Computed values

Compound, Space group, Method, Result
cubic Sc3NbO, "Pm-3m, no. 221", r2SCAN+rVV10, cell volume (Z = 1) 85.92 Å³
orthorhombic GeNb2S4, "Pmma, no. 51", r2SCAN+rVV10, conventional cell volume 263.3 Å³; number of formula units Z 2; volume per atom 18.81 Å³